1. La3Ir2Si4 [C2/m]: DFT (r2SCAN) La 5d PDOS per atom integrated over occupied states 2.3, centroid of the occupied La 5d PDOS (E_F = 0) -2.53 eV, La 4f PDOS per atom integrated over occupied states 0.2, centroid of the occupied La 4f PDOS (E_F = 0) -1.82 eV, Ir 5d PDOS per atom integrated over occupied states 8.0, centroid of the occupied Ir 5d PDOS (E_F = 0) -3.44 eV
2. La2FeAl [Cm]: DFT (r2SCAN) La 5d PDOS per atom integrated over occupied states 2.3, centroid of the occupied La 5d PDOS (E_F = 0) -1.39 eV, La 4f PDOS per atom integrated over occupied states 0.1, centroid of the occupied La 4f PDOS (E_F = 0) -1.16 eV, Fe 3d PDOS per atom integrated over occupied states 6.9, centroid of the occupied Fe 3d PDOS (E_F = 0) -1.69 eV
3. FeNiRhZn [F-43m]: DFT (r2SCAN) Fe 3d PDOS per atom integrated over occupied states 6.5, centroid of the occupied Fe 3d PDOS (E_F = 0) -4.00 eV, Ni 3d PDOS per atom integrated over occupied states 8.9, centroid of the occupied Ni 3d PDOS (E_F = 0) -2.50 eV, Rh 4d PDOS per atom integrated over occupied states 8.6, centroid of the occupied Rh 4d PDOS (E_F = 0) -3.18 eV
4. Y2Cu3AlGe4 [P-4m2]: DFT (r2SCAN) Y 4d PDOS per atom integrated over occupied states 2.2, centroid of the occupied Y 4d PDOS (E_F = 0) -3.18 eV, Cu 3d PDOS per atom integrated over occupied states 9.7, centroid of the occupied Cu 3d PDOS (E_F = 0) -4.03 eV, Al 3p PDOS per atom integrated over occupied states 2.1, centroid of the occupied Al 3p PDOS (E_F = 0) -5.30 eV
5. Ta4W3 [R-3m]: DFT (r2SCAN) Ta 5d PDOS per atom integrated over occupied states 4.0, centroid of the occupied Ta 5d PDOS (E_F = 0) -2.01 eV, W 5d PDOS per atom integrated over occupied states 4.9, centroid of the occupied W 5d PDOS (E_F = 0) -2.20 eV
6. BaPd2F8 [C2/m]: DFT (r2SCAN) Ba 5p PDOS per atom integrated over occupied states 5.9, barium 5p band centre (filled states only, valence band top at zero) -9.86 eV, Pd 4d PDOS per atom integrated over occupied states 7.9, palladium 4d band centre (filled states only, valence band top at zero) -2.55 eV, F 2p PDOS per atom integrated over occupied states 5.6, fluorine 2p band centre (filled states only, valence band top at zero) -3.09 eV
7. LaScSn6 [P4/mmm]: DFT (r2SCAN) La 5d PDOS per atom integrated over occupied states 2.3, centroid of the occupied La 5d PDOS (E_F = 0) -3.06 eV, La 4f PDOS per atom integrated over occupied states 0.2, centroid of the occupied La 4f PDOS (E_F = 0) -1.25 eV, Sc 3d PDOS per atom integrated over occupied states 1.9, centroid of the occupied Sc 3d PDOS (E_F = 0) -2.07 eV
8. ordered Ta0.5Nb0.5FeSb [Pm]: DFT (r2SCAN) Sb 5s PDOS per atom integrated over occupied states 1.4, antimony 5s band centre (filled states only, valence band top at zero) -10.34 eV, Sb 5p PDOS per atom integrated over occupied states 3.5, antimony 5p band centre (filled states only, valence band top at zero) -3.89 eV
9. FeNbTe3 [P21/m]: r2SCAN+rVV10 Fe 3d PDOS per atom integrated over occupied states 6.6, iron 3d band centre (filled states only, valence band top at zero) -3.11 eV, Nb 4d PDOS per atom integrated over occupied states 4.3, niobium 4d band centre (filled states only, valence band top at zero) -2.58 eV, Te 5s PDOS per atom integrated over occupied states 1.8, tellurium 5s band centre (filled states only, valence band top at zero) -11.40 eV
10. Cs8HBr4Cl3 [R-3m]: r2SCAN+rVV10 Cs 5p PDOS per atom integrated over occupied states 6.0, cesium 5p band centre (filled states only, valence band top at zero) -8.01 eV, H 1s PDOS per atom integrated over occupied states 1.6, hydrogen 1s band centre (filled states only, valence band top at zero) -0.03 eV, Br 4p PDOS per atom integrated over occupied states 5.8, bromine 4p band centre (filled states only, valence band top at zero) -2.01 eV
11. LaNiPdGe2 [P4/nmm]: DFT (r2SCAN) La 5d PDOS per atom integrated over occupied states 2.2, centroid of the occupied La 5d PDOS (E_F = 0) -2.73 eV, La 4f PDOS per atom integrated over occupied states 0.2, centroid of the occupied La 4f PDOS (E_F = 0) -1.98 eV, Ni 3d PDOS per atom integrated over occupied states 8.8, centroid of the occupied Ni 3d PDOS (E_F = 0) -2.12 eV
12. RbYSe4 [P4/nbm]: r2SCAN+rVV10 Rb 4p PDOS per atom integrated over occupied states 6.0, rubidium 4p band centre (filled states only, valence band top at zero) -11.53 eV, Y 4d PDOS per atom integrated over occupied states 1.8, Se 4p PDOS per atom integrated over occupied states 4.5, selenium 4p band centre (filled states only, valence band top at zero) -3.22 eV